Simulation summary

1. GeNO<sub>2</sub> [Pm]: r²SCAN (remark: signs depend on the cell's orientation) second-harmonic coefficient (d11) -1.42 pm/V, second-harmonic coefficient (d12) 0.37 pm/V, second-harmonic coefficient (d13) 0.13 pm/V, second-harmonic coefficient (d33) 0.07 pm/V, second-harmonic coefficient (d31) -0.04 pm/V, second-harmonic coefficient (d32) 0.03 pm/V
2. Y2TiMoO8 [I-4]: r²SCAN (remark: signs depend on the cell's orientation) second-harmonic coefficient (d14) 5.82 pm/V, second-harmonic coefficient (d31) 2.46 pm/V
3. SrCaZnP2 [Cmc21]: r²SCAN (remark: signs depend on the cell's orientation) second-harmonic coefficient (d32) 21.2 pm/V, second-harmonic coefficient (d31) 10.8 pm/V, second-harmonic coefficient (d33) -3.68 pm/V
4. Ge<sub>3</sub>Si<sub>13</sub> [P1]: r²SCAN (remark: signs depend on the cell's orientation) second-harmonic coefficient (d14) -0.08 pm/V, second-harmonic coefficient (d11) 0.05 pm/V, second-harmonic coefficient (d31) 0.02 pm/V, second-harmonic coefficient (d32) 0.01 pm/V